Simulation summary

ZnInPS [R3m] by phonons at Γ and the response to a field (r2SCAN) → total (electronic + ionic) dielectric constant passed to AMSET 11.1, effective polar optical phonon energy 38 meV
NaLaZr2N4 [R-3m, No. 166], temperature: 300, bands: hse06, carriers: electrons, doping: 19 by phonons at Γ and the response to a field (r2SCAN) → total (electronic + ionic) dielectric constant passed to AMSET 39.1, effective polar optical phonon energy 64 meV
Cu2WO4 [P-1, No. 2] by phonons at Γ and the response to a field (r2SCAN) → total (electronic + ionic) dielectric constant passed to AMSET 11.7, effective polar optical phonon energy 35 meV
ZrCoBi [F-43m], temperature: 900, bands: hse06, carriers: holes, doping: 19 by phonons at Γ and the response to a field (r2SCAN) → total (electronic + ionic) dielectric constant passed to AMSET 28.2, effective polar optical phonon energy 33 meV
SrLa2C6 [P21/c], temperature: 900, bands: hse06, carriers: electrons, doping: 19 by phonons at Γ and the response to a field (r2SCAN) → total (electronic + ionic) dielectric constant passed to AMSET 22.6, effective polar optical phonon energy 41 meV
LiMoO2 [F-43m, No. 216] by phonons at Γ and the response to a field (r2SCAN) → total (electronic + ionic) dielectric constant passed to AMSET 14.2, effective polar optical phonon energy 70 meV